Crystal; Space group; Functional; Result
Be2SnSiSb2As2; P1; PBEsol0; "cell volume 180.5 Å³; number of formula units Z 1"
SmAgF4; P-6; r2SCAN; "cell volume V (18 atoms) 242.5 Å³; volume per atom 13.47 Å³"
BaSi(BO3)2; C2/c; r2SCAN; "cell volume 543.2 Å³; number of atoms in the cell 40"
YCoIn2; Cmcm; AM05; unit cell volume (Z = 4) 319.2 Å³
SrCaPtZn; F-43m; SG4; "conventional cell volume 376.6 Å³; number of atoms in the cell 16"
Al5As4Sb; Imm2; PBEsol; "unit cell volume 481.8 Å³; number of formula units Z 2"
CsRbPb2As2; P3m1; r²SCAN+rVV10; "unit cell volume 215.2 Å³; number of atoms in the cell 6"
delta-Ni2Al3; P-3m1; MACE-MPA-0 (machine-learned potential); unit cell volume (Z = 1) 69.25 Å³
K3Ni4F12; Im-3m; r2SCAN; "cell volume V 487.9 Å³; number of formula units Z 2"
Si3C2Ge; P3m1; PBE; "cell volume 78.72 Å³; number of formula units Z 1"
Ti2Ta3Ge3; P63/mcm; r2SCAN; "volume of the unit cell (Z = 2) 257.1 Å³; volume per atom 16.07 Å³"
In4PAsSb2; P-4m2; PBEsol; cell volume (8 atoms) 244.6 Å³
rock salt CsBr; -; r2SCAN; conventional cell volume (Z = 4) 392.4 Å³
Zr3Pt2Se10; C2/m; r²SCAN+D3(BJ); volume of the unit cell (Z = 2) 729.1 Å³
CsInCl3; I4/m; revPBE+D3; "unit-cell volume 3303 Å³; number of formula units Z 20"
theta-Al2O3; -; PBE+D3; cell volume V (Z = 4) 190.0 Å³
Cd3HgTe4; P3m1; PET-OMAD-S (machine-learned potential); "unit cell volume 549.7 Å³; number of atoms in the cell 16"
RhNiZnGa; F-43m; HSE06; unit cell volume (Z = 4) 203.4 Å³
Ni9Ge; Cmmm; r2SCAN; conventional cell volume (Z = 2) 215.0 Å³
paraelectric LiNbO3; -; AM05; "cell volume V (hexagonal axes) 326.0 Å³; number of atoms in the cell 30; volume per atom 10.87 Å³"
C9H11NS3; P1; HSE06+D3; "volume of the unit cell (Z = 1) 277.0 Å³; volume per atom 11.54 Å³"
La3RhPd2In2Sn; Amm2; r2SCAN; unit-cell volume (18 atoms) 429.1 Å³
Ta5W4Mo; P4/mmm; r2SCAN; "cell volume V 167.5 Å³; number of formula units Z 1; volume per atom 16.75 Å³"
Hf3SnO8; Cmmm; MACE-MPA-0 (machine-learned potential); "cell volume V 263.5 Å³; number of atoms in the cell 24"